Calculated properties

According to r²SCAN+rVV10, Mn (Fm-3m) (remark: doubtful) has a cell volume (4 atoms) of 41.43 Å³.
At the r2SCAN level, LiRuO3 (R-3) shows a cell volume (hexagonal axes) of 316.8 Å³ and a number of formula units Z of 6.
At the PET-MAD-S 1.6 (machine-learned potential) level, FeSi-type RuSi shows a cell volume (Z = 4) of 104.9 Å³ and a volume per atom of 13.11 Å³.
According to r2SCAN, Sr2Au7Sn (P-4m2) has a cell volume of 231.5 Å³, a number of formula units Z of 1 and a volume per atom of 23.15 Å³.
At the PET-OMat-S (machine-learned potential) level, WRuAl2 (P4/mmm) shows a cell volume (4 atoms) of 58.92 Å³ and a volume per atom of 14.73 Å³.
At the r2SCAN level, SrZrP2 (R-3m) shows a cell volume (hexagonal axes, Z = 3) of 277.4 Å³ and a volume per atom of 23.12 Å³.
At the SCAN+rVV10 level, In2Al2As3Sb (Fmm2) shows a cell volume of 854.0 Å³ and a number of formula units Z of 4.
According to LDA, FeCo2Ni (I-4m2) has a cell volume of 81.53 Å³ and a number of atoms in the cell of 8.
At the r2SCAN level, InCr5Se8 (C2/m) shows a cell volume (28 atoms) of 606.2 Å³.
According to r2SCAN, Zr4Ni4Si7 (I4/mmm) has a cell volume of 852.6 Å³ and a number of atoms in the cell of 60.
At the r²SCAN+rVV10 level, Co2RhBi3 (P6_3/mcm) shows a cell volume (Z = 2) of 241.4 Å³.
According to PET-OMAD-S (machine-learned potential), zinc-blende ZrC (F-43m) has a cell volume of 128.5 Å³ and a number of formula units Z of 4.
At the PET-OMAD-S (machine-learned potential) level, Cu2InAlTe4 (I-4) shows a cell volume of 453.4 Å³ and a number of formula units Z of 2.
At the PBEsol level, Mg6Si2NF (Fm-3m) shows a cell volume (Z = 4) of 621.3 Å³.
At the r2SCAN level, ZnScN (Pbcm) shows a cell volume (72 atoms) of 884.2 Å³ and a volume per atom of 12.28 Å³.
At the vdW-DF-C09 level, Ca2Ni3Au (R-3m) shows a cell volume (hexagonal axes) of 291.9 Å³ and a number of formula units Z of 3.